First-principles data

When Cr₂IrRh in Pmmm is calculated with DFT (r2SCAN), the atomisation energy per atom is 5.08 eV atom⁻¹, the D(EF) is 1.15 per eV per atom, the Sommerfeld parameter γ from the bare DOS at EF is 10.84 mJ/(mol K²), the mass density is 12.17 g/cc and the heat of formation with spin-orbit effects included is -0.197 eV atom⁻¹.
We ran DFT (r2SCAN) on FeMn₄Nb₅ in P4/mmm and found that its atomisation energy per atom is 4.94 eV atom⁻¹, its D(EF) is 0.51 per eV per atom, its Sommerfeld parameter γ from the bare DOS at EF is 11.9 mJ/(mol K²) and its mass density is 8.61 g/cc.
We ran DFT (r2SCAN) on Ga₇In₅ in P1 and found that its atomisation energy per atom is 2.60 eV atom⁻¹, its D(EF) is 0.35 per eV per atom, its Sommerfeld parameter γ from the bare DOS at EF is 9.8 mJ/(mol K²) and its mass density is 6.64 g/cc.
When Pt3Pu5 (P63/mcm) is measured, the density is 15.4 g/cm³ (Mn5Si3 type). We ran DFT (r2SCAN) on Pt₃Pu₅ in P6₃/mcm and found that its atomisation energy per atom is 4.99 eV atom⁻¹, its D(EF) is 0.86 per eV per atom, its Sommerfeld parameter γ from the bare DOS at EF is 16.32 mJ/(mol K²), its mass density is 15.46 g/cc and its heat of formation with spin-orbit effects included is -0.802 eV atom⁻¹.
We ran DFT (r2SCAN) on FeMnNbTi in P4mm and found that its atomisation energy per atom is 4.83 eV atom⁻¹, its D(EF) is 0.31 per eV per atom, its Sommerfeld parameter γ from the bare DOS at EF is 2.96 mJ/(mol K²) and its mass density is 7.65 g/cc.
When Al₃TiV₂ in Cmmm is calculated with DFT (r2SCAN), the atomisation energy per atom is 4.50 eV atom⁻¹, the D(EF) is 0.48 per eV per atom, the Sommerfeld parameter γ from the bare DOS at EF is 6.78 mJ/(mol K²) and the mass density is 4.20 g/cc.
We ran DFT (r2SCAN) on ZnIn8 in I4/mmm and found that its atomisation energy per atom is 2.25 eV atom⁻¹, its D(EF) is 0.34 per eV per atom, its Sommerfeld parameter γ from the bare DOS at EF is 7.11 mJ/(mol K²) and its mass density is 7.28 g/cc.
Experimentally, BiSb (R-3m) has a density of 8.392 g/cm³ (284.15 K, specific gravity of Bi-Sb alloy). We ran r2SCAN+rVV10 on bismuth antimonide (BiSb) in Imm2 and found that its atomisation energy per atom is 2.68 eV atom⁻¹, its D(EF) is 0.03 per eV per atom, its Sommerfeld parameter γ from the bare DOS at EF is 0.14 mJ/(mol K²), its mass density is 8.31 g/cc and its heat of formation with spin-orbit effects included is 0.028 eV atom⁻¹.